Calculations on Na2BeSiS4 (space group I-4) with DFT-r2SCAN yield a distance to the next valence band of 0.31 eV.
With DFT-r2SCAN, we obtain for MoNbCsO6 (space group P3) a distance to the next valence band of 0.20 eV.
With r2SCAN+rVV10, we obtain for Ni2CsSe3 (space group P-3m1) a distance to the next valence band of 0.00 eV.
With DFT-r2SCAN, we obtain for AcCa2SbO6 (space group Pc) a distance to the next valence band of 0.00 eV.
With r2SCAN+rVV10, we obtain for SnAg2Se2S (space group Cmc21) a distance to the next valence band of 0.02 eV.
With DFT-r2SCAN, we obtain for K3LuP2O8 (space group P-3) a distance to the next valence band of 0.00 eV.